First-principles data

CdSeO4 [Cmcm] / HSE / mean atomic volume: 15 Å³ per atom